We ran phonons alone in r2SCAN, at 300 K on antiperovskite La3InO (Pm-3m, cubic) (spin-orbit: if heavy) and found that its intrinsic (phonon-limited) resistivity ρ at room temperature is 25.65 μΩ cm and its electron MFP at room temperature (r²SCAN, incl. SOC correction if any) is 7.8 nm.

We ran phonons alone in r2SCAN, at 300 K on ordered YSe0.2S0.8 (I4/m, tetragonal) (spin-orbit: if heavy) and found that its intrinsic (phonon-limited) resistivity ρ at room temperature is 34.83 μΩ cm and its electron MFP at room temperature (r²SCAN, incl. SOC correction if any) is 3.7 nm.

When Zr3Tc2Pd (P-3m1, trigonal) (spin-orbit: if heavy) is calculated with phonons alone in r2SCAN, at 300 K, the intrinsic (phonon-limited) resistivity ρ at room temperature is 19.76 μΩ cm and the electron MFP at room temperature (r²SCAN, incl. SOC correction if any) is 9.8 nm.